Crystal	Symmetry	Theory	max. spin moment in a sphere (excl. 4f moments) [μ_B]	Mean spin-splitting energy over the uppermost 1 eV of the occupied bands [eV]	Average spin splitting in the lowest 1 eV of unoccupied states [eV]	Stabilization energy of the best altermagnetic state over the best competing magnetic state [meV per magnetic atom]
hexagonal Er3BeCrS7 (erbium beryllium chromium sulfide)	P63	r²SCAN	2.62	0.016	0.020	0.0